Calculations on the (010) surface of K6ZnBi5 (space group Pmmn, No. 59) (K-terminated, with Bi beneath) with r²SCAN+rVV10 yield an outward displacement of the outermost K atoms relative to the slab centre of -0.38 Å.

With r²SCAN+rVV10 shifted to the HSE06 gap, we obtain for C16H15N3O6 (space group P1, No. 1) a n∞ of 1.95, a high-frequency dielectric constant of 3.78, a RI at 589 nm of 2.14, a birefringence Δn at long wavelengths of 0.666, a birefringence at 589 nm of 0.971 and a V-number of 3.4.

Calculations on Sc2NiCu (space group P4/mmm, No. 123) with r²SCAN yield a mean Sc Bader volume of 11.2 Å^3, a mean Ni Bader volume of 21.2 Å^3 and a mean Cu Bader volume of 21.5 Å^3.

Calculations on ordered Cd0.75Mg0.25S0.5Se0.5 (space group R-3m, No. 166) with N12 yield a hole eff. mass (directional harmonic avg.) of 0.537 m_0.

Calculations on Nb5Sb2Te2 (space group C2/m) with r²SCAN+rVV10 yield an enthalpy of formation of -0.43 eV/atom.

Calculations on W(110) deposited on Sr-terminated SrSnO3(010) (orthorhombic perovskite type) with r²SCAN+rVV10 (remark: this method failed its lab check) yield an ideal work of separation of 1.15 J m-2, an interfacial work of adhesion (bounded above by 2γ of the metal) of 1.15 J m-2 and a contact angle θ of 135 degrees.

With r²SCAN+rVV10, we obtain for ZnC2O4·2H2O (space group C2/c) a splitting of the top two valence bands of 0.00 eV.

Calculations on NiPd3Au4 (space group I4/mmm, No. 139) with r²SCAN yield a theoretical energy gap of 0.00 eV.

With r²SCAN+U+rVV10, we obtain for Fr2NaVCl6 (space group Fm-3m, No. 225) an enthalpy of formation of -1.99 eV/atom.

Calculations on ordered Y2Ge0.25Si0.75Se (space group R-3m, No. 166) with r²SCAN yield an unscreened plasma frequency of 1.93 eV, a r.m.s. Fermi speed of 5.09 ×10⁵ m/s, a ρλ of 72.0 ×10⁻¹⁶ Ω m², a min. plasma freq. of 1.72 eV, a Drude plasma energy (maximum over directions) of 2.02 eV and an electrical resistivity times electron mean free path (ρ·λ) for transport along the best axis of 66.0 ×10⁻¹⁶ Ω m².

Calculations on MnC6N2H4Br2 (space group P21, No. 4) with r²SCAN+rVV10 yield an effective electron mass at 11° to the a* axis of 3.1 m_0, a conduction-band effective mass at 11° from the c axis of 5.0 m_0 and an electron effective mass me* along the b direction of 26 m_0.

Calculations on leucophane (NaCaBeSi2O6F) with r²SCAN yield an electron effective mass along a of 0.49 m_0, an electron effective mass me* along the b direction of 0.50 m_0 and an electron m* (∥ c) of 0.54 m_0.

Calculations on Sc4Mg3Si2 (space group P2/m, No. 10) with r²SCAN yield a cell volume per atom of 21.3 Å3/atom.

With r²SCANh, we obtain for alpha-MgH2 (space group P42/mnm, No. 136) a theoretical energy gap of 5.03 eV.

Calculations on BaCa4Mg (space group P4/mmm, No. 123) with r²SCAN yield a μ0M of 0.001 T and a spin polarisation at the Fermi level of 25 %.

With r²SCAN, we obtain for CaAlSi2 (space group P-3m1) a reflectance at 450 nm of 46 %, a reflectance at 550 nm of 42 %, a reflectance at 633 nm of 42 % and a reflectance at 650 nm of 41 %.

With r²SCAN+rVV10, we obtain for ReTeSeCl4 (space group I-4, No. 82) a n(Re 5d) per atom summed over filled states of 5.6, a centroid of the occupied Re 5d PDOS (E_VBM = 0) of -2.67 eV, a n(Te 5s) per atom summed over filled states of 1.9, a centroid of the occupied Te 5s PDOS (E_VBM = 0) of -10.71 eV, a n(Te 5p) per atom summed over filled states of 3.1 and a n(Se 4p) per atom summed over filled states of 4.0.

Calculations on hole carriers in CuScTe2 (space group C2/m, No. 12) with r²SCAN + spin-orbit coupling (remark: The undoped crystal's own electrons and holes change the coefficient by 10 μV/K or more up to 10¹⁸ per cm³ at 300 K, up to 10¹⁹ at 600 K and up to 10²⁰ at 900 K, and the second set's often at heavier doping and lower temperature too. Those values hang on the gap, and on giving electrons and holes the same relaxation time. r2SCAN usually makes a gap too narrow. HSE06 gives these bands a gap of 0.48 eV) yield a Seebeck coefficient (1e+18 cm⁻³ doping, 300 K) of 130 μV/K, a Seebeck coefficient (1e+19 cm⁻³ doping, 300 K) of 178 μV/K and a Seebeck coefficient (1e+20 cm⁻³ doping, 300 K) of 75 μV/K.

With r²SCAN, we obtain for 151Eu Mössbauer spectroscopy of Eu2CmTaO6 (space group P21/c, No. 14) a δ(Eu) relative to EuF3 of -12.0 mm/s, an e²qQ for Eu of -14.60 mm/s, a Vzz(Eu) of -11.6 ×10²¹ V/m² and a ηQ(Eu) of 0.46.

With PBEsol + spin-orbit coupling, we obtain for CaBi (space group P63/mmc, No. 194) an intrinsic resistivity at 300 K of 18.0 μΩ cm.

With GGA-PBEsol, we obtain for Pt5Zn3 (space group R-3m, No. 166) a cell volume per atom of 14.4 Å3/atom.

Calculations on ordered HgTe0.2Se0.8 (space group I-4, No. 82) with r²SCAN+rVV10 yield a net spin moment of 0.00 μB/atom.

With r²SCAN, we obtain for CaY3Co8P8 (space group P4/mmm) a maximum integrated spin magnetization within an atomic sphere of 0.87 Bohr magnetons and a total energy of the lowest non-AM ordering minus that of the lowest AM ordering of -153 meV per magnetic atom.

Calculations on MgHg3Se4 (space group P-43m) with r²SCAN+rVV10 yield an average on-site IFC (Mg) of 93 N/m, an average on-site IFC (Hg) of 67 N/m and an average on-site IFC (Se) of 110 N/m.

With HSE06+D3, we obtain for C6H10Cl4N4Pd (space group P-1, No. 2) (at 1.5 GPa) a cell volume per atom of 11.6 Å3/atom.

With MACE-MPA-0 (machine-learned potential), we obtain for Sc3CoGa3Sn2 (space group P-62m, No. 189) an isotropic shear modulus μ (Hill approximation) of 33.95 GPa, an isotropic Young's modulus in the Voigt–Reuss–Hill (VRH) scheme of 88.70 GPa, a second-order elastic constant C11 of 104.2 GPa, a second-order elastic constant C12 of 61.19 GPa, a second-order elastic constant C13 of 58.04 GPa and a second-order elastic constant C33 of 126.5 GPa.

With r²SCAN, we obtain for MgZr2Pd3 (space group P-3m1, No. 164) a mean Mg Bader volume of 5.7 Å^3, a mean Zr Bader volume of 14.2 Å^3 and a mean Pd Bader volume of 24.2 Å^3.

With r²SCAN, we obtain for NbCu3 (space group Pmmn, No. 59) a worst-axis ρ0λ of 33.1 ×10⁻¹⁶ Ω m².

Calculations on rock-salt ZrC (space group Fm-3m) with r²SCAN0 yield a Debye temperature TD of 747 K. In experiments on it, the Debye temperature is 587 K (diffraction).

Calculations on BaPb3S4 (space group Cmmm, No. 65) with r²SCAN + spin-orbit coupling yield a r2SCAN gap with SOC of 0.47 eV.

Calculations on ErAgTe2 (space group P-421m, No. 113) with r²SCAN+rVV10 (remark: 4f levels left out) yield a pressure coefficient of the band gap dE_g/dP of -23.3 meV/GPa, a theoretical volume deformation potential of the band gap aV of 1.16 eV, a theoretical volume deformation potential of the minimum direct band gap of 0.83 eV and a bulk modulus under hydrostatic loading of 49.8 GPa.

With r²SCAN, we obtain for Sc4N2S3 (space group C2/m, No. 12) (at 600 K) a grain-interior phonon thermal conductivity parallel to a at 100 nm grain size of 2.6 W/(m·K), an intragranular κ_lat along the b axis (grain size 100 nm) of 4.8 W/(m·K) and a lattice thermal conductivity κL of an individual 100 nm crystallite along the c axis of 2.7 W/(m·K).